LiPtGa intermetallic (P63/mmc); PBEsol; min. optical phonon freq. at Γ (imag. as negative) -63.48 1/cm
Sr2Pd4AuGe3 (P-4m2); r2SCAN; occupation n_4p per Ge atom 3.0; Ge 4p-band center vs. EF (occupied states) -3.05 eV
Sm4GaSbS9 (Aea2); r2SCAN; occupation n_5d per Sm atom 1.8; occupation n_4s per Ga atom 1.0; Ga 4s-band center vs. VBM (occupied states) -7.38 eV; occupation n_4p per Ga atom 1.7; occupation n_5s per Sb atom 1.8; Sb 5s-band center vs. VBM (occupied states) -8.00 eV
Zr2ZnIn intermetallic (P4/mmm), neutral In-on-Zn antisite defect (In_Zn), 32 atoms per supercell; r2SCAN; DOS within ~0.4 eV of EF 0.753 states/eV per atom